Simulation summary

rhombohedral IrGa (space group No. 166) by HSE06 (remark: doubtful: it includes the strain energy of another functional's geometry) => energy relative to the Pnma structure 39.74 meV/atom